DFT results

BaCuSn2Se4 (space group Cmcm) was studied in r²SCAN+rVV10, where its colour CIELAB (L*) equals 68, its colour CIELAB (a*) equals -3, its colour CIELAB (b*) equals -8 and its colour CIELAB (C*) equals 8.
Within DFT (r2SCAN), Zr2Ir2Ga (space group Immm) is found to have a colour CIELAB (L*) of 71, a colour CIELAB (a*) of 6, a colour CIELAB (b*) of -2 and a colour CIELAB (C*) of 6.